PBEsol with the coupling to phonons gives V$_{6}$RhCu (Pm$\bar{3}$) a Sommerfeld coefficient of 24.26 mJ/(mol K²).
PBEsol with the coupling to phonons predicts that Ti$_{2}$Nb$_{2}$V$_{3}$Zn$_{5}$ (P$\bar{6}$m2) has a Sommerfeld coefficient of 30.87 mJ/(mol K²).
PBEsol with the coupling to phonons predicts that PtPb (P6$_{3}$/mmc) has a Sommerfeld coefficient of 4.32 mJ/(mol K²).
PBEsol with the coupling to phonons gives In$_{2}$SbTe$_{4}$ (R$\bar{3}$m) a Sommerfeld coefficient of 6.41 mJ/(mol K²).